First-principles data

PBE+U run on SrFe2Mn2O8 in R-3 finished: conventional cell volume (hexagonal axes, Z = 3) = 532.0 Å³
HSE06 run on CaIn₂SrCl₆ in R3 finished: volume of the unit cell (hexagonal axes) = 985.0 Å³, number of formula units Z = 3
PBEsol+D3(BJ) run on Na₂InGa in F4̄3m finished: unit cell volume = 329.7 Å³, number of atoms in the cell = 16
PET-MAD-S 1.6 (machine-learned potential) run on TaWAl₄ in P4/mmm finished: unit cell volume (6 atoms) = 92.80 Å³
SCAN run on rock-salt InN in Fm3̄m finished: cell volume V = 100.6 Å³, number of atoms in the cell = 8
r²SCAN+U run on Cs2AgFeF6 in R-3m finished: unit-cell volume (hexagonal axes, 60 atoms) = 1097 Å³
LDA run on RbCl₂ in I4/mmm finished: unit cell volume = 366.4 Å³, number of atoms in the cell = 12
r²SCAN run on Ca₂LaPd₂ in P2₁/m finished: volume of the unit cell = 283.9 Å³, number of formula units Z = 2, volume per atom = 28.39 Å³
r²SCAN run on Ba2CaPt9 in R-3m finished: unit cell volume (hexagonal axes, Z = 3) = 711.4 Å³
r²SCAN+rVV10 run on C₈H₆Br₂Cl₂CuN₄ in P2₁/c finished: unit cell volume = 604.9 Å³, number of formula units Z = 2
HSE06 run on Y₁₆SnC₇S₈ in P1̄ finished: volume of the unit cell (Z = 1) = 632.6 Å³, volume per atom = 19.77 Å³
PBEsol run on Ag₈Sn in I4/mmm finished: volume of the conventional unit cell (Z = 2) = 311.4 Å³
PET-OMat-S (machine-learned potential) run on AgHg₂GaTe₄ in I4̄2m finished: volume of the unit cell = 548.2 Å³, number of atoms in the cell = 16
MACE-MPA-0 (machine-learned potential) run on YPt5Al2 in I4/mmm finished: volume of the conventional unit cell = 256.1 Å³, number of atoms in the cell = 16
r²SCAN run on In₄PAs₃ in Pmm2 finished: cell volume V = 222.3 Å³, number of atoms in the cell = 8
PBEsol run on SrRuO3 in I4/mcm finished: unit cell volume (Z = 4) = 238.3 Å³
HSE06 run on CaMg₄SnBi₂ in R3̄m finished: unit-cell volume (hexagonal axes, Z = 3) = 684.0 Å³, volume per atom = 28.50 Å³
GAM run on HfPd₂Zn in P6₃/mmc finished: cell volume = 140.7 Å³, number of formula units Z = 2
HSE06 run on Ca₂BeP₂ in I4̄2d finished: unit cell volume = 394.4 Å³, number of atoms in the cell = 20
LDA run on InGa₅PAs₅ in Pmm2 finished: volume of the unit cell = 271.3 Å³, number of atoms in the cell = 12
optPBE-vdW run on Cs2LiFeCl6 in Fm-3m (remark: not the ground state) finished: conventional cell volume = 1059 Å³, number of formula units Z = 4, volume per atom = 26.48 Å³
r²SCAN run on La₂MoO₆ in I4₁/acd finished: conventional cell volume = 1081 Å³, number of atoms in the cell = 72
r²SCAN+rVV10 run on tetragonal β-Bi₂O₃ finished: cell volume = 334.6 Å³, number of formula units Z = 4
PBEsol run on Nb₂PdAl₃ in P6₃/mmc finished: volume of the unit cell (12 atoms) = 184.8 Å³, volume per atom = 15.40 Å³
r²SCAN+U run on Mn2PdF6 in P42/mnm finished: unit cell volume (18 atoms) = 241.9 Å³
r²SCAN+U run on PdVF₆ in P2/m finished: unit cell volume = 120.6 Å³, number of atoms in the cell = 8
PBEsol run on InCrBF6 in P1 finished: unit cell volume = 147.3 Å³, number of atoms in the cell = 9, volume per atom = 16.37 Å³
r²SCAN run on SrIF in P4/nmm finished: volume of the unit cell = 166.4 Å³, number of atoms in the cell = 6
MACE-MPA-0 (machine-learned potential) run on TiCr2 in Fd-3m finished: unit cell volume = 325.1 Å³, number of atoms in the cell = 24
MACE-MPA-0 (machine-learned potential) run on Cs₂WBr₆ in Fm3̄m finished: unit-cell volume (36 atoms) = 1362 Å³, volume per atom = 37.83 Å³
HSE06+D3 run on C2H7ClN4O4S in P-1 finished: volume of the conventional unit cell (Z = 2) = 401.5 Å³
PBEsol run on NaNb₄O₅F in P4/mmm finished: cell volume V = 140.3 Å³, number of formula units Z = 1